Ag$_{6}$Cu (space group C2/m, #12) by PET-MAD-S 1.6 (machine-learned potential) => conventional cell volume (14 atoms) 232.7 Å³
Na$_{2}$MnGe$_{2}$Se$_{6}$ (space group I4/mcm, #140) by BEEF-vdW => unit-cell volume (44 atoms) 1237 Å³
elemental tin (space group Ia$\bar{3}$, #206) by GFN1-xTB (tight binding) => unit-cell volume (16 atoms) 479.8 Å³
MgSiPoTe4 (space group I-4) by r2SCAN+rVV10 => volume of the conventional unit cell (Z = 2) 457.9 Å³